Calculated properties

## Ru7Mn3 [P3m1]
r2SCAN meta-GGA results
cell volume V (10 atoms): 127.2 Å³

## WMoSe2S2 [P-6m2, No. 187]
HSE06+D3 results
cell volume (6 atoms): 106.8 Å³

## HfZrZnIn [P4mm, No. 99]
r2SCAN meta-GGA results
unit cell volume: 79.20 Å³
number of formula units Z: 1
volume per atom: 19.80 Å³

## KTiOTe [Pmm2, No. 25]
DFT (PBE) results
volume of the unit cell (Z = 1): 110.2 Å³

## PdAu [I41/amd, No. 141]
r2SCAN+rVV10 results
volume of the unit cell (Z = 4): 127.4 Å³

## C24H15F6O8AsS8 [P-1]
SevenNet-l3i5+D3(BJ) (machine-learned potential) results
cell volume V: 714.7 Å³
number of atoms in the cell: 62

## Y3Ir2Pd [P4/mmm, No. 123]
BLYP results
cell volume: 129.2 Å³
number of atoms in the cell: 6

## Ge2BiSbTe5 [R3m, No. 160]
rev-vdW-DF2 results
unit cell volume (hexagonal axes): 844.0 Å³
number of atoms in the cell: 27